Simulation summary

PBEsol run on Ti3HfN in Amm2 finished: unit-cell volume = 152.4 Å³, number of atoms in the cell = 10, volume per atom = 15.24 Å³
HSE06 run on HfSeH2 in R3m finished: unit cell volume (hexagonal axes) = 143.0 Å³, number of formula units Z = 3
PBE run on PtIrO4 in Cmmm finished: unit cell volume (Z = 2) = 132.5 Å³
SevenNet-l3i5 (machine-learned potential) run on Zn3Ni2Sr in Cmcm finished: conventional cell volume = 418.8 Å³, number of formula units Z = 4
r²SCAN run on tetragonal sodium orthophosphate finished: cell volume V = 810.9 Å³, number of atoms in the cell = 64
r2SCAN+rVV10 run on Ta8SnBi in P4mm finished: unit-cell volume = 200.4 Å³, number of atoms in the cell = 10
RPBE run on MoTiN2 in P4/mmm finished: cell volume V (4 atoms) = 40.37 Å³
EAM (force field) run on Al5CoTi2 in P4/mmm finished: unit-cell volume (8 atoms) = 128.0 Å³
mBEEF run on Nb6CN5 in P-3m1 finished: volume of the unit cell (12 atoms) = 128.4 Å³
PBEsol run on antifluorite rubidium(I) oxide finished: volume of the unit cell = 300.9 Å³, number of atoms in the cell = 12
r2SCAN+rVV10 run on WScI6 in Fm-3m finished: cell volume = 1429 Å³, number of atoms in the cell = 32
r2SCAN+rVV10 run on B4AsP3 in Pmn21 finished: volume of the conventional unit cell = 193.3 Å³, number of formula units Z = 2